Simulation summary

r²SCAN+rVV10 predicts that C12H20ClN5 (space group P-1) has an E_above_hull of 157 meV per atom, a cohesive energy per atom of 4.47 eV per atom and a volumetric mass density of 1.39 g/cm³. revTPSS predicts that cubic BAs (space group F-43m) has an isotropic shear modulus of 129 GPa, an isotropic modulus of elasticity E of 295 GPa, a Poisson's ratio (polycrystalline average) of 0.148, a C11 of 278 GPa, a C12 of 70.6 GPa and a C13 of 70.6 GPa. When it is measured, the shear modulus is 128 GPa (cubic), the Young's modulus is 388 GPa (cubic, single crystal), the Poisson's ratio is 0.22 (cubic), the C11 is 285 GPa (cubic, single crystal, 298 K) and the C12 is 79.5 GPa (cubic, single crystal, 298 K). r²SCAN+rVV10 with HSE06 band edges gives the point defect V_Al in Al2TeSe2 (space group I4_1md, no. 109) (at the chemical potential limit most favorable to the defect) a ΔEf(q = -3) with the Fermi energy at the VBM of 6.75 eV. r2SCAN gives Mg2Rh5P3 (space group Cmc21) a ρλ along the worst axis of 90.0 ×10⁻¹⁶ Ω m². HSE06 gives the point defect V_O in Nb2Ba2O7 (space group Cmc2_1, no. 36) (4a site at (0, 0.3, 0.21)) (remark: further charges may be stable) a charge-state transition level (2+/+) referenced to the VBM of 3.55 eV and a charge-state transition level (2+/+) under the CBM of 0.71 eV. HSE06 predicts that MnHP2O7 (space group P2_1/c, no. 14) has a calculated smallest direct gap of 3.76 eV. r2SCAN gives Nb2MgO6 (space group P2_1/c, no. 14) (at a temperature of 600 K) a frequency at 50% cumulative lattice thermal conductivity of 73 1/cm and a frequency at 90% cumulative lattice thermal conductivity of 297 1/cm. r2SCAN predicts that potassium/gallium arsenide (110) has an interfacial energy of -0.34 J/m². r2SCAN predicts that LiYbSb (space group Pnma) has an optical reflectivity R at 450 nm of 39 %, an optical reflectivity R at 550 nm of 34 %, an optical reflectivity R at 633 nm of 31 % and an optical reflectivity R at 650 nm of 30 %. r2SCAN gives Zr6ON (space group R-3, no. 148) an average volume per atom of 18.1 Å^3/atom. r2SCAN gives the (100) surface of Zr2Ni6Cu (space group C2/m) (no spin) an electron work function of 4.05 eV. PBEsol gives Ga2Fe5Si (space group I4/mmm, no. 139) ((001) plane strained biaxially by +0.75%) a mean density of states in a window of roughly ±0.2 eV centred on EF of 0.735 states/eV per atom, a spin polarisation in the vicinity of the Fermi level of 50.32 %, a largest atomic spin magnetic moment of 2.137 μB, an E_MCA (positive: easy axis, negative: easy plane) of 0.040 meV per atom, a magnetocrystalline anisotropy energy per unit volume (positive values favor an easy axis) of 0.580 MJ/m³ and an orbital moment of the most magnetic element of 0.002 μB. r²SCAN+U predicts that the neutral point defect V_Ni in NiLi2SiO4 (space group Pmn2_1, no. 31) (Ni-rich regime) has a formation enthalpy of 4.57 eV. r2SCAN predicts that LaRhN (space group P42/mmc) has a principal EFG component Vzz at the N site of -1.93 ×10²¹ V/m², an EFG asymmetry parameter η at the N site of 0.12, a N NQCC (absolute value) of 0.953 MHz and a highest nuclear quadrupole resonance frequency of nitrogen of 0.743 MHz. HSE06 + SOC gives CB electrons in BeAg2GeS4 (space group I-4, no. 82) a peak thermoelectric power factor per relaxation time at 300 K for a thermopower magnitude of 100 μV/K or more of 2.0 ×10¹⁰ W/(m K² s) and a peak thermoelectric power factor per relaxation time at 600 K for a thermopower magnitude of 100 μV/K or more of 14 ×10¹⁰ W/(m K² s). r²SCAN+rVV10 shifted to the HSE06 gap gives GaPSe2S2 (space group P1, no. 1) an energy at which direct absorption first reaches 1 per micrometre of 3.36 eV, a calculated absorption onset relative to the band gap of 0.66 eV, an energy at which direct absorption first reaches 10 per micrometre of 3.77 eV, an α_direct at λ = 589 nm of 0.00 per μm and a photovoltaic efficiency limit of a 0.5 μm film from direct optical transitions of 1.6 %.